DFT results

Cu3Sr2O2Se2 [I4/mmm]
functional: r2SCAN
energy of formation: -1.48 eV per atom